## GaNbN2 in P6_3/mmc, No. 194
PBEsol results
volume of the unit cell (Z = 2): 79.28 Å³

## MoPI in P-6m2, No. 187
optB88-vdW results
unit cell volume (6 atoms): 151.6 Å³

## TiPdCdZn in Pmm2, No. 25
PET-MAD-S 1.6 (machine-learned potential) results
cell volume (Z = 1): 65.46 Å³

## InSbSeTe2 in R3m, No. 160
LDA results
volume of the unit cell (hexagonal axes): 429.4 Å³
number of atoms in the cell: 15
volume per atom: 28.62 Å³

## PtIn2GeO6 in R3
r²SCAN results
unit cell volume (hexagonal axes, 30 atoms): 356.2 Å³
volume per atom: 11.87 Å³

## Hf3Ni3Sb4 in Cm
r2SCAN+rVV10 results
cell volume V (Z = 2): 418.8 Å³

## BaMg(TeO3)2 in R-3, No. 148
r²SCAN results
volume of the conventional unit cell (hexagonal axes): 497.7 Å³
number of atoms in the cell: 30
volume per atom: 16.59 Å³

## CsCl2 in C2/m, No. 12
PBEsol results
volume of the unit cell: 451.7 Å³
number of atoms in the cell: 12
volume per atom: 37.64 Å³

## ScInAl4N6 in Cm, No. 8
PET-OMAD-S (machine-learned potential) results
volume of the conventional unit cell: 284.6 Å³
number of formula units Z: 2

## 2H-WS2
r2SCAN+rVV10 results
unit-cell volume (6 atoms): 108.4 Å³

## Rb2KNaCu2As2 in Pm
PET-OMat-S (machine-learned potential) results
unit-cell volume: 231.9 Å³
number of formula units Z: 1
volume per atom: 28.99 Å³

## ZrNbCN in Pmma, No. 51
SevenNet-0 (machine-learned potential) results
volume of the unit cell: 95.42 Å³
number of formula units Z: 2
volume per atom: 11.93 Å³

## CdZnO2 in I-42d, No. 122
r²SCAN results
unit-cell volume: 221.3 Å³
number of formula units Z: 4

## La2Ag3 in Fdd2
r²SCAN results
unit-cell volume (Z = 8): 1026 Å³

## 3R-CuCrO2
r2SCAN+U results
volume of the unit cell (hexagonal axes, Z = 3): 131.2 Å³
volume per atom: 10.93 Å³

## TiVP2 in Imm2, No. 44
LDA results
unit cell volume: 110.1 Å³
number of formula units Z: 2